First-principles data

compound  symmetry  functional  result
Cd3 S1 Se3 Sn1  Cm, #8  r2SCAN  unit-cell volume (16 atoms) 373.1 Å³
In1 P1  P6₃/mmc, #194  r2SCAN  unit-cell volume (4 atoms) 84.30 Å³
ZrSSe  P-3m1  rev-vdW-DF2  unit-cell volume 142.6 Å³; number of formula units Z 2
CSe2  Cmce  optB86b-vdW  unit-cell volume 335.9 Å³; number of formula units Z 4
Ca8 O72 Sr16 Te1 Ti23  P1, #1  r2SCAN  unit-cell volume 1420 Å³; number of atoms in the cell 120
monoclinic TaNi₃  -  r2SCAN  unit-cell volume (Z = 4) 192.0 Å³; volume per atom 12.00 Å³
Ni2 Si2 Ti1  I4/mmm, #139  r2SCAN  unit-cell volume 127.3 Å³; number of atoms in the cell 10
calcite-type ScBO₃  -  CHGNet 0.3.0 (machine-learned potential)  unit-cell volume (hexagonal axes) 308.9 Å³; number of atoms in the cell 30
Ba2 Bi2 O2 Te3  C2/m, #12  PBEsol  unit-cell volume 527.8 Å³; number of formula units Z 2
Co2 Fe3 Ni1  P-3m1, #164  PBEsol  unit-cell volume 65.68 Å³; number of atoms in the cell 6
F7 Mn1 Pb1 Rb1  Cmcm, #63  PBE+U  unit-cell volume 655.2 Å³; number of atoms in the cell 40; volume per atom 16.38 Å³
C2 Hf1 In1  P2/m, #10  PET-OMAD-S (machine-learned potential)  unit-cell volume 155.1 Å³; number of atoms in the cell 12